Computed values

With r²SCAN+U+rVV10, we obtain for FeSi2O6 [C2/c] an average partial charge on iron by Bader partitioning of 2.00 e, an average partial charge on silicon by Bader partitioning of 3.35 e and an average partial charge on oxygen by Bader partitioning of -1.45 e.
With PBEsol, we obtain for marcasite-type ruthenium dinitride (at 9 GPa) a longest Ru bond length in the first coordination shell of 2.064 angstrom and a relative volume variation of -2.562 %.
Calculations on PtGeSe₄ [No. 12] with r²SCAN+rVV10 yield an elastic constant C46 of -6.8 GPa.
With PET-OMat-S (machine-learned potential), we obtain for Zr₆FeCo₅ [No. 65] (remark: without LO-TO splitting) a maximum zone-center phonon frequency (no LO-TO splitting) of 237 cm-1.
With HSE06, we obtain for the (110) surface of Ag2SnTeSe2 [Cmc21] (ending in AgSnTeSe over Ag, from the bulk band edges) a valence band maximum below the vacuum level of 5.59 eV.
Calculations on YIrIn₄ [No. 63] with r2SCAN yield an unscreened intraband plasma energy of 4.58 eV, a minimum unscreened plasma energy over polarizations of 3.54 eV, a lowest plasmon energy ħω_pl of 12.61 eV, a localized surface plasmon resonance quality factor −ε_1/ε_2 at 633 nm of 0.05, an α_s (opaque sample) of 39 % and a visible transmittance T_vis at a film thickness of 10 nm of 19 %.
Calculations on Cs₃CdCl₅ [No. 140] with r²SCAN+rVV10 yield a conduction-band density-of-states effective mass of 0.55 m₀, an effective conduction band density of states (300 K) of 1e+19 cm^-3, a splitting between the lowest and second-lowest conduction bands of 0.80 eV, a hole effective mass m_p* of 3.9 m₀, a hole density-of-states effective mass of 15 m₀ and a VB effective density of states at 300 K of 1.5e+21 cm^-3.
Calculations on SrMg₃Zn [No. 11] with r2SCAN yield a free-carrier plasma frequency of 3.94 eV, a root mean square (RMS) electron velocity on the Fermi surface of 5.65 ×10⁵ m/s, a ρ_0 × λ of 19.8 ×10⁻¹⁶ Ω m², a lowest plasma frequency ω_p of 3.49 eV, a maximum plasma frequency of 4.29 eV and a ρλ along the most favorable axis of 17.6 ×10⁻¹⁶ Ω m².
With r²SCAN with spin–orbit coupling, we obtain for holes in TlHoSe₂ [No. 166] a maximum power factor divided by relaxation time at 300 K of 2.4 ×10¹⁰ W/(m K² s), a maximum power factor divided by relaxation time at 600 K of 6.6 ×10¹⁰ W/(m K² s) and a maximum power factor divided by relaxation time at 900 K of 12 ×10¹⁰ W/(m K² s).
With r²SCAN+rVV10, we obtain for C10H10O2 [P-1] an elastic constant C24 of 1.3 GPa, an elastic constant C25 of -0.5 GPa, an elastic constant C26 of -1.2 GPa, an elastic constant C34 of -5.6 GPa, an elastic constant C35 of -1.7 GPa and an elastic constant C36 of 1.4 GPa.
With HSE06, we obtain for Bi₂ZnSe₄ [No. 12] a calculated band-gap energy of 1.48 eV.
With HSE06 with spin–orbit coupling, we obtain for holes in Rb₂Pt₃S₄ [No. 69] a maximum power factor divided by relaxation time at 300 K of 4.8 ×10¹⁰ W/(m K² s), a maximum power factor divided by relaxation time at 600 K of 11 ×10¹⁰ W/(m K² s) and a maximum power factor divided by relaxation time at 900 K of 14 ×10¹⁰ W/(m K² s).
Calculations on rock-salt yttrium monophosphide with r2SCAN yield a calculated band-gap energy of 0.00 eV. Experiment gives it a band gap of 1.0 eV.
With r2SCAN, we obtain for Ba₂Pt₆SnSi [No. 12] a density of states at the Fermi level with spin-orbit coupling of 0.27 per eV per atom.
Calculations on V(In) in InAl₃Sb₄ [No. 215] with HSE06 yield a (-3/-2) CTL above the VBM of 0.88 eV and a (-3/-2) CTL below the CBM of 0.63 eV.
Calculations on Ca₃Au₂Al₉ [No. 71] with r2SCAN yield an interband contribution to ε_2 at 3 eV of 15 and an interband contribution to ε_2 at 5 eV of 5.0.
With r2SCAN, we obtain for Rh(Co) in TiCo₄Pt [No. 216] (1 in 16) (remark: doubtful) a DOS near E_F (about ±0.4 eV) of 0.974 states/eV per atom, a spin polarization P close to the Fermi level of -56.35 %, a total spin magnetic moment of the cell of 24.67 μB and a largest local magnetic moment (spin contribution) of 1.910 μB.
With r2SCAN, we obtain for HfZr₂Pd [No. 123] an interband contribution to ε_2 at 0.5 eV of 71, an interband contribution to ε_2 at 0.75 eV of 53, an interband contribution to ε_2 at 1 eV of 39, an interband contribution to ε_2 at 1.25 eV of 31, an interband contribution to ε_2 at 1.5 eV of 42 and an interband contribution to ε_2 at 2 eV of 25.
With r²SCAN+rVV10 with HSE06 band edges, we obtain for tungsten(111) (Im3̄m)/zinc metatitanate (0001) (R3̄) (remark: this method failed a lab check: a barrier's change between two metals on one substrate) an n-type Schottky barrier height of 1.07 eV and a p-type Schottky barrier height of 3.69 eV.
Calculations on V(O) in KTP-type potassium germanyl phosphate (site 4a at 0.23 0.55 0.69) with r²SCAN with HSE06 band edges yield a zero-phonon transition energy for hole capture by the q = 0 defect of 2.86 eV, a reorganization energy for hole capture by the q = 0 defect of 1.82 eV, an average phonon energy for hole capture in charge state 0 of 56 meV, a lower limit of the Huang-Rhys parameter for hole capture at q = 0 of 32.5, a classical energy barrier for hole capture by multiphonon emission at charge 0 of 0.15 eV and a peak emission energy E_em for hole capture at charge 0 (if radiative) of 1.04 eV.
With r²SCAN+rVV10, we obtain for Zn₃InSb₃ [No. 148] an electric field gradient V_zz at Zn of -1.69 ×10²¹ V/m², a Zn-site field-gradient asymmetry parameter of 0.61, an absolute value of eQV_zz/h at the zinc nucleus of 4.99 MHz, a Zn NQR frequency ν_NQR (highest line) of 1.41 MHz, an electric field gradient V_zz at In of 0.19 ×10²¹ V/m² and an In-site field-gradient asymmetry parameter of 0.00.
With r²SCAN with HSE06 band edges, we obtain for Al(Si) in Mg₂SiO₄ (dimagnesium silicate) [No. 36] (in the growth that favours it most) (remark: further charges may be stable) a defect formation energy with E_F halfway between the VBM and CBM of -1.46 eV.
Calculations on Cr₃Rh₃Ir₂ [No. 71] with r2SCAN yield an optical reflectivity R at 450 nm of 65 %, an optical reflectivity R at 550 nm of 64 %, an optical reflectivity R at 633 nm of 66 % and an optical reflectivity R at 650 nm of 67 %.
With r2SCAN, we obtain for Ba₈HfTi₇O₂₄ [No. 107] a ΔH_f of -3.43 eV atom⁻¹.